Simulation summary

Experimentally, unstrained CdS (cubic, F-43m) has a band gap of 2.41 eV. Within HSE06@PBE, zincblende cadmium monosulfide in F-43m (-1.2% biaxial strain in the (001) plane) is found to have a theoretical smallest direct gap of 2.007 eV.